Calculated properties

1. Th<sub>3</sub>ReSi<sub>4</sub>Cl (P-3m1, no. 164): r²SCAN+rVV10 cell volume (18 atoms) 402.3 Å³, volume per atom 22.35 Å³
2. Tm<sub>4</sub>CdHgS<sub>8</sub> (F-43m, no. 216): LDA unit cell volume 1308 Å³, number of atoms in the cell 56
3. Ca<sub>2</sub>Pd<sub>2</sub>Sn (Immm, no. 71): r2SCAN volume of the unit cell 228.6 Å³, number of formula units Z 2, volume per atom 22.86 Å³
4. alpha-aluminum arsenate: HSE06 unit cell volume 255.9 Å³, number of formula units Z 3, volume per atom 14.22 Å³
5. TiIn<sub>3</sub> (Cmmm, no. 65): r2SCAN unit cell volume 355.7 Å³, number of formula units Z 4
6. Y<sub>2</sub>BiIn<sub>3</sub>O<sub>9</sub> (P6<sub>3</sub>cm, no. 185): r2SCAN cell volume 429.3 Å³, number of formula units Z 2
7. pyrite-type zinc disulfide: PBE0 unit cell volume 211.7 Å³, number of formula units Z 4, volume per atom 17.64 Å³
8. pseudo-scheelite CsO<sub>4</sub>I: r²SCAN+rVV10 unit-cell volume (Z = 4) 483.1 Å³, volume per atom 20.13 Å³
9. Ni<sub>2</sub>AgCuIn<sub>2</sub> (P3m1, no. 156): PBEsol unit cell volume (6 atoms) 88.93 Å³
10. ZnTe (R3m): PBEsol unit cell volume (hexagonal axes, 6 atoms) 167.6 Å³
11. PNO<sub>5</sub> (P2<sub>1</sub>2<sub>1</sub>2<sub>1</sub>, no. 19): r²SCAN+rVV10 conventional cell volume 686.0 Å³, number of formula units Z 8
12. Pt<sub>4</sub>CuAl<sub>5</sub> (P4/mmm, no. 123): MACE-MPA-0 (machine-learned potential) cell volume 144.2 Å³, number of formula units Z 1, volume per atom 14.42 Å³
13. Zn<sub>2</sub>Cd<sub>2</sub>SSe<sub>3</sub> (P-42<sub>1</sub>m, no. 113): SevenNet-0+D3(BJ) (machine-learned potential) cell volume 395.2 Å³, number of formula units Z 2
14. Ti5MnCo6 (Cmmm): r2SCAN volume of the unit cell (Z = 2) 314.2 Å³
15. CrSi<sub>2</sub>O<sub>5</sub>(OH) (C2, no. 5): r²SCAN+U unit cell volume 449.2 Å³, number of formula units Z 4, volume per atom 11.23 Å³
16. Ti<sub>3</sub>Pt<sub>3</sub>GeSi<sub>2</sub> (P-62m, no. 189): PBEsol unit cell volume 134.4 Å³, number of atoms in the cell 9